First-principles data

Q: What does DFT (r2SCAN) give for MgPd4Sn2 (R-3m, #166)?
A: The volume is 18 Å³ per atom.